* MgZnPb2Br8 in C2/m: HSE06+D3(BJ) volume of the unit cell 705.8 Å³, number of formula units Z 2
* C₄H₂N₂O₂STl₂ in P2₁/c, #14: r2SCAN+rVV10 volume of the unit cell 714.0 Å³, number of atoms in the cell 52, volume per atom 13.73 Å³
* dimercury dichloride in P2₁/c, #14: r2SCAN+rVV10 volume of the unit cell (8 atoms) 207.9 Å³
* B₂NSb in R3m, #160: MS0 volume of the unit cell (hexagonal axes) 291.5 Å³, number of atoms in the cell 24
* CsMg₄PAs₂ in P4/mmm, #123: DFT (LDA) volume of the unit cell 197.8 Å³, number of formula units Z 1, volume per atom 24.73 Å³
* Sc₂Ti₃Ge₄ in Pnma, #62: DFT (r2SCAN) volume of the unit cell 623.5 Å³, number of formula units Z 4, volume per atom 17.32 Å³
* CuCdAl₃Sb₄ in P4̄3m, #215: r2SCAN+rVV10 volume of the unit cell 246.5 Å³, number of formula units Z 1, volume per atom 27.39 Å³
* indium(III) antimonide: PW91 volume of the unit cell (8 atoms) 291.9 Å³, volume per atom 36.49 Å³